{"formula": "dolomite-type BaSn(BO3)2", "xc": "DFT-r2SCAN", "ε_∞": 3.04, "ionic permittivity": 7.10, "n": 1.74, "birefringence Δn": 0.102, "reflectance in the transparent region below the gap": 0.074, "electronic polarizability [Å³ per formula unit]": 12.5}
{"formula": "Sc6IrAu5", "sg": "Cmmm", "xc": "DFT-r2SCAN", "mean Bader basin volume V_Bader of Sc [Å³]": 10.7, "mean Bader basin volume V_Bader of Ir [Å³]": 27.9, "mean Bader basin volume V_Bader of Au [Å³]": 26.9}
{"formula": "GdCrVO6", "sg": "Cc", "xc": "r2SCAN+U", "saturation magnetization [T]": 0.99}
{"formula": "La12Ni6In", "sg": "Im-3", "xc": "DFT-r2SCAN", "Drude plasma frequency [eV]": 2.11, "Fermi velocity v_F (rms) [×10⁵ m/s]": 2.22, "resistivity–mean free path product (ρλ) [×10⁻¹⁶ Ω m²]": 26.5}
{"formula": "La2Rh2Pd", "sg": "Immm", "xc": "DFT-r2SCAN", "Drude plasma frequency [eV]": 2.00, "Fermi velocity v_F (rms) [×10⁵ m/s]": 3.04, "resistivity–mean free path product (ρλ) [×10⁻¹⁶ Ω m²]": 45.2, "minimum unscreened plasma frequency [eV]": 1.72, "largest intraband plasma frequency [eV]": 2.17, "figure of merit ρλ along the optimal transport axis [×10⁻¹⁶ Ω m²]": 32.3}
{"formula": "Hf5Ge3/SiGe(110)", "xc": "r2SCAN with HSE06 band edges", "n-SBH [eV]": 0.395, "p-SBH [eV]": 0.640}
{"formula": "Zr2Ni9Sb", "sg": "P4/mmm", "xc": "DFT-r2SCAN", "ρλ product along the least favorable axis [×10⁻¹⁶ Ω m²]": 60.8}
{"formula": "Ba6RhP2I3", "sg": "C2/m", "xc": "DFT-HSE06", "calculated E_g^dir [eV]": 1.97, "calculated fundamental gap including spin–orbit effects [eV]": 1.92, "calculated lowest direct bandgap including spin-orbit interaction [eV]": 1.96}